First-principles data

r2SCAN+rVV10 run on zinc citrate dihydrate [P-1] finished: G = 13.0 GPa, tensile modulus = 32.3 GPa, Poisson's coefficient ν = 0.24, density = 2.45 g/cm³, inverse volume compressibility = 14.8 GPa, universal anisotropy factor AU = 7.7
r²SCAN run on MnAuSn2 [P-3m1] finished: G = 32.0 GPa, tensile modulus = 83.5 GPa, Poisson's coefficient ν = 0.31, density = 9.26 g/cm³, inverse volume compressibility = 70.9 GPa, universal anisotropy factor AU = 0.59
r²SCAN run on Tb2Co2I [P6_3/mmc] finished: G = 31.0 GPa, tensile modulus = 79.5 GPa, Poisson's coefficient ν = 0.28, density = 7.99 g/cm³, inverse volume compressibility = 59.5 GPa, universal anisotropy factor AU = 0.36
r²SCAN run on CsCl-type LaIn [Pm-3m] finished: G = 22.2 GPa, tensile modulus = 58.2 GPa, Poisson's coefficient ν = 0.31, density = 6.80 g/cm³, inverse volume compressibility = 51.6 GPa, universal anisotropy factor AU = 3.4
r2SCAN+rVV10 run on Cu2MoSe4 [I-42m] finished: G = 19.7 GPa, tensile modulus = 48.6 GPa, Poisson's coefficient ν = 0.23, density = 5.51 g/cm³, inverse volume compressibility = 25.6 GPa, universal anisotropy factor AU = 1.9
r²SCAN run on SrRhZnSn2 [P4/nmm] finished: G = 21.4 GPa, tensile modulus = 58.4 GPa, Poisson's coefficient ν = 0.36, density = 7.04 g/cm³, inverse volume compressibility = 71.0 GPa, universal anisotropy factor AU = 0.33
r²SCAN run on BaSn5 [P6/mmm] finished: G = 14.2 GPa, tensile modulus = 37.9 GPa, Poisson's coefficient ν = 0.34, density = 6.66 g/cm³, inverse volume compressibility = 37.9 GPa, universal anisotropy factor AU = 2.1
r²SCAN run on Y2Ti2O7 [P21] finished: G = 85 GPa, tensile modulus = 218 GPa